{"compound": "InPuO4(OH)2", "space_group": "P-1", "method": "r2SCAN", "conventional cell volume [Å³]": 115.7, "number of formula units Z": 1}
{"compound": "La3Ga4Si2", "space_group": "C2/m", "method": "r2SCAN", "conventional cell volume (Z = 2) [Å³]": 412.0, "volume per atom [Å³]": 22.89}
{"compound": "K2LuIO6", "space_group": "Fm-3m, #225", "method": "r2SCAN", "conventional cell volume (Z = 4) [Å³]": 540.0, "volume per atom [Å³]": 13.50}
{"compound": "KAgAsCl6", "space_group": "C2, #5", "method": "PBEsol", "conventional cell volume (18 atoms) [Å³]": 515.5}
{"compound": "Zn4S2SeTe", "space_group": "Fmm2, #42", "method": "PET-OMAD-S (machine-learned potential)", "conventional cell volume [Å³]": 704.5, "number of formula units Z": 4}
{"compound": "CaAl2Ge2 (calcium aluminum germanide)", "space_group": "P-3m1, #164", "method": "r2SCAN", "conventional cell volume [Å³]": 107.6, "number of formula units Z": 1}
{"compound": "LaAuSb2 (lanthanum gold antimonide)", "space_group": "P4/nmm, #129", "method": "vdW-DF-cx", "conventional cell volume (8 atoms) [Å³]": 203.7}
{"compound": "ordered WSe0.25Te1.75", "space_group": "Pm, #6", "method": "rVV10", "conventional cell volume (12 atoms) [Å³]": 312.0, "volume per atom [Å³]": 26.00}
{"compound": "cubic elpasolite Cs2NaYF6", "method": "r2SCAN+rVV10", "conventional cell volume (40 atoms) [Å³]": 717.6}
{"compound": "BiRhO3 (bismuth rhodium oxide)", "space_group": "Cmcm, #63", "method": "r2SCAN", "conventional cell volume (20 atoms) [Å³]": 243.6, "volume per atom [Å³]": 12.18}
{"compound": "MgPbF4", "space_group": "P4/mmm", "method": "LDA", "conventional cell volume [Å³]": 77.65, "number of atoms in the cell": 6}
{"compound": "InHBr", "space_group": "C2/m", "method": "PBEsol", "conventional cell volume [Å³]": 345.2, "number of atoms in the cell": 12}